Calculated properties

Calculations on Ca2Cu2Zn3 in C2/m with DFT-r2SCAN yield a cell volume (Z = 2) of 264.0 Å³.
With r2SCAN+U, we obtain for Ba₂Ni₃O₈ in C2/m, #12 a cell volume of 339.8 Å³, a number of atoms in the cell of 26 and a volume per atom of 13.07 Å³.
Calculations on NaCl-type tin monophosphide with DFT-r2SCAN yield a unit cell volume (8 atoms) of 171.1 Å³ and a volume per atom of 21.39 Å³.
With DFT-r2SCAN, we obtain for InPO₄ (indium phosphate) in I4₁/amd, #141 a unit cell volume of 264.1 Å³ and a number of atoms in the cell of 24.
With rVV10, we obtain for coloradoite (mercury telluride) a unit cell volume of 297.4 Å³, a number of atoms in the cell of 8 and a volume per atom of 37.18 Å³.
Calculations on Mo3Mn20C6 in Fm-3m with DFT-PBE yield a volume of the conventional unit cell (Z = 4) of 1158 Å³.
Calculations on Sr2AsCl in R-3m with DFT-r2SCAN yield a volume of the unit cell (hexagonal axes, Z = 3) of 375.6 Å³.
With DFT-HSE06, we obtain for Ba₃In₂O₅F₂ in I4/mmm, #139 a conventional cell volume (Z = 2) of 400.8 Å³.
Calculations on Ti₄InSiN₂ in P-6m2, #187 with DFT-r2SCAN yield a volume of the unit cell (8 atoms) of 106.4 Å³.
With DFT-PBEsol, we obtain for ordered In₀.₅Al₀.₅Sb in P3m1, #156 a volume of the unit cell of 126.2 Å³ and a number of atoms in the cell of 4.
With PET-MAD-S 1.6 (machine-learned potential), we obtain for InGa4PAs4 in Imm2 a unit cell volume of 466.9 Å³, a number of formula units Z of 2 and a volume per atom of 23.34 Å³.
With DFT-r2SCAN, we obtain for Hg₂Mg₃STe₄ in Cm, #8 a volume of the conventional unit cell of 646.7 Å³, a number of formula units Z of 2 and a volume per atom of 32.34 Å³.
With OFR2, we obtain for Mg₂SiS₄ in Fd-3m, #227 a volume of the conventional unit cell (Z = 8) of 1032 Å³.
With DFT-r2SCAN, we obtain for HfTiAs in P-62m, #189 a unit cell volume of 155.0 Å³, a number of atoms in the cell of 9 and a volume per atom of 17.22 Å³.
With PET-OMat-S (machine-learned potential), we obtain for La2Rh2Pd in P4/mbm a conventional cell volume (10 atoms) of 221.5 Å³ and a volume per atom of 22.15 Å³.
Calculations on Sc₅TiAs₆ in C2/m, #12 with DFT-PBEsol yield a volume of the unit cell of 460.7 Å³ and a number of formula units Z of 2.
Calculations on NaAgZnSnS₄ in I-4, #82 with r2SCAN0 yield a volume of the conventional unit cell (16 atoms) of 377.1 Å³ and a volume per atom of 23.57 Å³.
Calculations on BiOF (bismuth oxyfluoride) in Pbcm, #57 with DFT-r2SCAN yield a unit cell volume (12 atoms) of 176.6 Å³.
Calculations on half-Heusler GdPdBi with optB86b-vdW yield a cell volume (Z = 4) of 302.9 Å³.
Calculations on NaBeSb in P6₃/mmc, #194 with DFT-r2SCAN yield a conventional cell volume (6 atoms) of 138.8 Å³.
Calculations on Al3Te5 in P21/c with DFT-r2SCAN yield a cell volume V of 1064 Å³ and a number of formula units Z of 4.
Calculations on LiCdAuSn in F-43m, #216 with DFT-PBEsol yield a conventional cell volume of 300.2 Å³ and a number of formula units Z of 4.
With PET-OMat-S (machine-learned potential), we obtain for Ce (cerium) in Im-3m, #229 a unit cell volume (2 atoms) of 59.87 Å³.
With r2SCAN+rVV10, we obtain for KNiO₂ in P2/m, #10 a volume of the conventional unit cell (8 atoms) of 96.00 Å³.